DFT results

1. trigonal WCrAlO6 [No. 163]: r²SCAN+U distance to the next valence band of its spin 0.00 eV
2. monoclinic ordered ZnSnSb0.5P1.5 [No. 5]: r²SCAN+rVV10 rms displacement along one axis at 298 K (Zn) 0.108 Å, rms displacement along one axis at 298 K (Sn) 0.095 Å, rms displacement along one axis at 298 K (Sb) 0.096 Å, rms displacement along one axis at 298 K (P) 0.094 Å
3. orthorhombic SnCu2La [No. 59]: r2SCAN resistivity times mean free path along worst axis 29.3 ×10⁻¹⁶ Ω m²
4. monoclinic OsLa2LiO6 [No. 14]: r2SCAN (remark: doubtful: it includes the strain energy of another functional's geometry) formation energy -2.75 eV/atom